Calculated properties

At the r²SCAN level, intermetallic ZrV₂Al₅ (I4/mmm) shows a field gradient Vzz (Zr) of 1.77 ×10²¹ V/m², a field gradient's asymmetry (Zr) of 0.00, a quadrupole coupling size (Zr) of 7.51 MHz, a highest NQR line (Zr) of 2.25 MHz, a field gradient Vzz (V) of 1.59 ×10²¹ V/m² and a field gradient's asymmetry (V) of 0.00.

According to r²SCAN+rVV10, Br₈FTc₂ (P1̄) has a field gradient Vzz (Tc) of -8.20 ×10²¹ V/m², a field gradient's asymmetry (Tc) of 0.18, a quadrupole coupling size (Tc) of 25.6 MHz, a highest NQR line (Tc) of 4.25 MHz, a field gradient Vzz (F) of 17.2 ×10²¹ V/m² and a field gradient's asymmetry (F) of 0.15.

At the r²SCAN+U level, the cesium cerium cobalt oxide Cs₂CeCo₂O₆ (R3̄m) shows a field gradient Vzz (Cs) of 3.71 ×10²¹ V/m², a field gradient's asymmetry (Cs) of 0.00, a quadrupole coupling size (Cs) of 0.307 MHz, a highest NQR line (Cs) of 0.066 MHz, a field gradient Vzz (Co) of 9.04 ×10²¹ V/m² and a field gradient's asymmetry (Co) of 0.00.

According to r²SCAN, MgPtAg (C2/m) has a field gradient Vzz (Mg) of -0.61 ×10²¹ V/m², a field gradient's asymmetry (Mg) of 0.37, a quadrupole coupling size (Mg) of 2.93 MHz, a highest NQR line (Mg) of 0.857 MHz and a field gradient Vzz (Ag) of -2.05 ×10²¹ V/m².